{"compound": "Hf2Si (dihafnium silicide)", "space_group": "I4/mcm, #140", "method": "r²SCAN", "bulk elastic modulus [GPa]": 148}
{"compound": "Cu3Te2", "space_group": "P4mm, #99", "method": "r²SCAN", "bare plasma frequency ωpl [eV]": 3.76, "square root of the mean-square Fermi velocity [×10⁵ m/s]": 5.43, "λ × ρ0 [×10⁻¹⁶ Ω m²]": 20.3, "minimum unscreened plasma frequency [eV]": 2.86, "ħω_p (max) [eV]": 4.14, "best-axis ρλ [×10⁻¹⁶ Ω m²]": 17.5}
{"compound": "Pt3Au2", "space_group": "R-3m, #166", "method": "r²SCAN", "average Bader charge of Pt [e]": -0.04, "average Bader charge of Au [e]": 0.05}
{"compound": "MgCdZn3S5", "space_group": "R3m, #160", "method": "r2SCAN+D4", "computed E_gap [eV]": 2.34}
{"compound": "BaMg6Si2", "space_group": "P4/mmm, #123", "method": "r²SCAN", "interband imaginary permittivity ε″ at 3 eV": 11, "interband imaginary permittivity ε″ at 5 eV": 2.7}
{"compound": "Cs4Mg3H10", "space_group": "Cmce", "system": "interstitial Mg", "method": "r2SCAN with HSE06 band edges", "remark": "further charges may be stable", "zero-phonon energy for hole capture at a centre of charge +1 [eV]": 2.61, "relaxation energy for hole capture in charge state +1 [eV]": 1.62, "avg. phonon energy (h⁺ capture at q = +1) [meV]": 78, "classical hole capture barrier (q = +1) [eV]": 0.15, "peak emission energy Eem for hole capture at charge +1 (if radiative) [eV]": 0.99, "300 K emission peak width (FWHM) for capture of a VBM hole by the +1 charge state [eV]": 0.88}
{"compound": "stannite Cu2ZnSiTe4", "space_group": "I-42m, #121", "system": "face: (1 1 0)", "method": "a learned potential, on slabs that it relaxed and DFT didn't", "mean surface energy γ of the equilibrium morphology (slabs relaxed by ML force field, not by DFT) [J/m2]": 0.54, "area fraction of the dominant facet family in the Wulff shape (MLIP-relaxed slabs, no DFT relaxation) [%]": 34, "flatness of the equilibrium crystal shape from slabs relaxed with a machine-learning potential rather than DFT": 1.2, "elongation of the Wulff construction from slabs optimized with a machine learning interatomic potential but not with DFT": 1, "sphericity of the equilibrium crystal shape from slabs relaxed with a machine-learning potential rather than DFT": 0.95, "proportion of the equilibrium habit covered by {110} faces, based on MLP-relaxed slabs without DFT re-relaxation [%]": 0.00}
{"compound": "RbYPuBr6", "space_group": "P-31c, #163", "method": "r2SCAN+U", "formation energy from the elements [eV per atom]": -2.05}